Simulation summary

r2SCAN+rVV10 predicts that Cs2CeBi2S6 (C2/m) has a convex hull distance ΔE_hull of 9 meV per atom, an E_coh of 3.92 eV atom⁻¹, a density ρ of 4.76 g/cm^3 and a formation energy with SOC of -1.179 eV atom⁻¹.